Simulation summary

With DFT (r2SCAN), we obtain for Au3ZnGa in P21/m a states at the Fermi level per eV per atom of its element (Au 5d) of 0.069, a states at the Fermi level per eV per atom of its element (Zn 3d) of 0.005, a states at the Fermi level per eV per atom of its element (Ga 4s) of 0.11 and a states at the Fermi level per eV per atom of its element (Ga 4p) of 0.36.
Calculations on Ta4Nb3Pd in P4/mmm with DFT (r2SCAN) yield a states at the Fermi level per eV per atom of its element (Ta 5d) of 0.87, a states at the Fermi level per eV per atom of its element (Nb 4d) of 0.88 and a states at the Fermi level per eV per atom of its element (Pd 4d) of 0.29.
Calculations on BiSn3S6 in P21/m with r2SCAN+rVV10 yield a states at the Fermi level per eV per atom of its element (Bi 6s) of 0.027, a states at the Fermi level per eV per atom of its element (Bi 6p) of 0.082, a states at the Fermi level per eV per atom of its element (Sn 5s) of 0.22, a states at the Fermi level per eV per atom of its element (Sn 5p) of 0.064 and a states at the Fermi level per eV per atom of its element (S 3p) of 0.20.
With DFT (r2SCAN), we obtain for HfPdPt6 in P4/mmm a states at the Fermi level per eV per atom of its element (Hf 5d) of 0.16, a states at the Fermi level per eV per atom of its element (Pd 4d) of 0.59 and a states at the Fermi level per eV per atom of its element (Pt 5d) of 0.94.
With r2SCAN+rVV10, we obtain for K3NpSn2S6 in C2/m a states at the Fermi level per eV per atom of its element (Np 6d) of 0.13, a states at the Fermi level per eV per atom of its element (Np 5f) of 0.50, a states at the Fermi level per eV per atom of its element (Sn 5s) of 0.47, a states at the Fermi level per eV per atom of its element (Sn 5p) of 0.015 and a states at the Fermi level per eV per atom of its element (S 3p) of 0.28.
Calculations on Y3Ru2Ge4 in C2/m with DFT (r2SCAN) yield a states at the Fermi level per eV per atom of its element (Y 4d) of 0.48, a states at the Fermi level per eV per atom of its element (Ru 4d) of 0.72, a states at the Fermi level per eV per atom of its element (Ge 4s) of 0.028 and a states at the Fermi level per eV per atom of its element (Ge 4p) of 0.24.
With DFT (r2SCAN), we obtain for Sc2RhGa in Fm-3m a states at the Fermi level per eV per atom of its element (Sc 3d) of 0.46, a states at the Fermi level per eV per atom of its element (Rh 4d) of 0.47, a states at the Fermi level per eV per atom of its element (Ga 4s) of 0.041 and a states at the Fermi level per eV per atom of its element (Ga 4p) of 0.35.
With DFT (r2SCAN), we obtain for BaMgSn2 in Pnma a states at the Fermi level per eV per atom of its element (Ba 5d) of 0.18, a states at the Fermi level per eV per atom of its element (Sn 5s) of 0.042 and a states at the Fermi level per eV per atom of its element (Sn 5p) of 0.17.
With DFT (r2SCAN), we obtain for Hf3TaC2As2 in P3m1 a states at the Fermi level per eV per atom of its element (Hf 5d) of 0.54, a states at the Fermi level per eV per atom of its element (Ta 5d) of 0.80, a states at the Fermi level per eV per atom of its element (C 2p) of 0.082, a states at the Fermi level per eV per atom of its element (As 4s) of 0.014 and a states at the Fermi level per eV per atom of its element (As 4p) of 0.21.
Calculations on YPdPtAl in P-6m2 with DFT (r2SCAN) yield a states at the Fermi level per eV per atom of its element (Y 4d) of 0.64, a states at the Fermi level per eV per atom of its element (Pd 4d) of 0.13, a states at the Fermi level per eV per atom of its element (Pt 5d) of 0.16 and a states at the Fermi level per eV per atom of its element (Al 3p) of 0.66.
Calculations on LaHfNbIr2 in I-4m2 with DFT (r2SCAN) yield a states at the Fermi level per eV per atom of its element (La 5d) of 0.72, a states at the Fermi level per eV per atom of its element (La 4f) of 0.065, a states at the Fermi level per eV per atom of its element (Hf 5d) of 0.46, a states at the Fermi level per eV per atom of its element (Nb 4d) of 0.63 and a states at the Fermi level per eV per atom of its element (Ir 5d) of 0.18.
Calculations on FeP2O7 in P21/c with r2SCAN+U yield a states at the Fermi level per eV per atom of its element (Fe 3d) of 0.061, a states at the Fermi level per eV per atom of its element (P 3p) of 0.005 and a states at the Fermi level per eV per atom of its element (O 2p) of 0.42.
Calculations on La2FeAuC in P4/mmm with DFT (r2SCAN) yield a states at the Fermi level per eV per atom of its element (La 5d) of 0.75, a states at the Fermi level per eV per atom of its element (La 4f) of 0.072, a states at the Fermi level per eV per atom of its element (Fe 3d) of 0.47, a states at the Fermi level per eV per atom of its element (Au 5d) of 0.091 and a states at the Fermi level per eV per atom of its element (C 2p) of 0.060.
Calculations on 4Hb-TaS2 with r2SCAN+rVV10 yield a states at the Fermi level per eV per atom of its element (Ta 5d) of 0.87 and a states at the Fermi level per eV per atom of its element (S 3p) of 0.14.
Calculations on LaAuZn2 in Amm2 with DFT (r2SCAN) yield a states at the Fermi level per eV per atom of its element (La 5d) of 1.05, a states at the Fermi level per eV per atom of its element (La 4f) of 0.12, a states at the Fermi level per eV per atom of its element (Au 5d) of 0.066 and a states at the Fermi level per eV per atom of its element (Zn 3d) of 0.008.
With DFT (r2SCAN), we obtain for FeRhGa2 in P4/mmm a states at the Fermi level per eV per atom of its element (Fe 3d) of 0.29, a states at the Fermi level per eV per atom of its element (Rh 4d) of 0.22, a states at the Fermi level per eV per atom of its element (Ga 4s) of 0.015 and a states at the Fermi level per eV per atom of its element (Ga 4p) of 0.067.
Calculations on Sc6Co7Al16 in Fm-3m with DFT (r2SCAN) yield a states at the Fermi level per eV per atom of its element (Sc 3d) of 0.53, a states at the Fermi level per eV per atom of its element (Co 3d) of 0.53 and a states at the Fermi level per eV per atom of its element (Al 3p) of 0.18.
With r2SCAN+rVV10, we obtain for Rb3Np2S7 in Cmmm a states at the Fermi level per eV per atom of its element (Np 6d) of 0.025, a states at the Fermi level per eV per atom of its element (Np 5f) of 0.58 and a states at the Fermi level per eV per atom of its element (S 3p) of 0.080.
Calculations on LaPd2SbAs in P4/nmm with DFT (r2SCAN) yield a states at the Fermi level per eV per atom of its element (As 4p) of 0.22.
With DFT (r2SCAN), we obtain for Ti2Pt4Zn3 in C2/m a states at the Fermi level per eV per atom of its element (Ti 3d) of 0.90, a states at the Fermi level per eV per atom of its element (Pt 5d) of 0.17 and a states at the Fermi level per eV per atom of its element (Zn 3d) of 0.010.
With DFT (r2SCAN), we obtain for Sr2Pt3ZnAl4 in P-4m2 a states at the Fermi level per eV per atom of its element (Sr 4d) of 0.58, a states at the Fermi level per eV per atom of its element (Pt 5d) of 0.26, a states at the Fermi level per eV per atom of its element (Zn 3d) of 0.015 and a states at the Fermi level per eV per atom of its element (Al 3p) of 0.59.
With DFT (r2SCAN), we obtain for Zr6CuC4 in Cmcm a states at the Fermi level per eV per atom of its element (Zr 4d) of 0.51, a states at the Fermi level per eV per atom of its element (Cu 3d) of 0.15 and a states at the Fermi level per eV per atom of its element (C 2p) of 0.099.
With DFT (r2SCAN), we obtain for Mg3Pd12Zn in P4/mmm a states at the Fermi level per eV per atom of its element (Pd 4d) of 1.05 and a states at the Fermi level per eV per atom of its element (Zn 3d) of 0.012.
Calculations on CaPdCuSi2 in I-4m2 with DFT (r2SCAN) yield a states at the Fermi level per eV per atom of its element (Ca 3d) of 0.38, a states at the Fermi level per eV per atom of its element (Pd 4d) of 0.31, a states at the Fermi level per eV per atom of its element (Cu 3d) of 0.16 and a states at the Fermi level per eV per atom of its element (Si 3p) of 0.46.
Calculations on Y2AcS4 in Cmcm with DFT (r2SCAN) yield a states at the Fermi level per eV per atom of its element (Y 4d) of 0.55, a states at the Fermi level per eV per atom of its element (Ac 6d) of 0.33, a states at the Fermi level per eV per atom of its element (Ac 5f) of 0.090 and a states at the Fermi level per eV per atom of its element (S 3p) of 0.039.
With DFT (r2SCAN), we obtain for Zr3RuRh2Ga3 in P-62m a states at the Fermi level per eV per atom of its element (Zr 4d) of 0.73, a states at the Fermi level per eV per atom of its element (Ru 4d) of 0.36, a states at the Fermi level per eV per atom of its element (Rh 4d) of 0.34, a states at the Fermi level per eV per atom of its element (Ga 4s) of 0.014 and a states at the Fermi level per eV per atom of its element (Ga 4p) of 0.44.
With DFT (r2SCAN), we obtain for Ag5Sb in Amm2 a states at the Fermi level per eV per atom of its element (Ag 4d) of 0.040, a states at the Fermi level per eV per atom of its element (Sb 5s) of 0.056 and a states at the Fermi level per eV per atom of its element (Sb 5p) of 0.45.
Calculations on YPdTl in P-62m with DFT (r2SCAN) yield a states at the Fermi level per eV per atom of its element (Y 4d) of 1.05, a states at the Fermi level per eV per atom of its element (Pd 4d) of 0.18, a states at the Fermi level per eV per atom of its element (Tl 6s) of 0.026 and a states at the Fermi level per eV per atom of its element (Tl 6p) of 0.78.
With DFT (r2SCAN), we obtain for ScNi5 in P6/mmm a states at the Fermi level per eV per atom of its element (Sc 3d) of 0.27 and a states at the Fermi level per eV per atom of its element (Ni 3d) of 0.68.
Calculations on η-carbide W3Ni3C with DFT (r2SCAN) yield a states at the Fermi level per eV per atom of its element (W 5d) of 0.82, a states at the Fermi level per eV per atom of its element (Ni 3d) of 0.96 and a states at the Fermi level per eV per atom of its element (C 2p) of 0.19.
With DFT (r2SCAN), we obtain for Sc2GaAl2 in Amm2 a states at the Fermi level per eV per atom of its element (Sc 3d) of 0.95, a states at the Fermi level per eV per atom of its element (Ga 4s) of 0.019, a states at the Fermi level per eV per atom of its element (Ga 4p) of 0.22 and a states at the Fermi level per eV per atom of its element (Al 3p) of 0.20.
Calculations on TiPd2Zn in I4/mmm with DFT (r2SCAN) yield a states at the Fermi level per eV per atom of its element (Ti 3d) of 0.84, a states at the Fermi level per eV per atom of its element (Pd 4d) of 0.11 and a states at the Fermi level per eV per atom of its element (Zn 3d) of 0.004.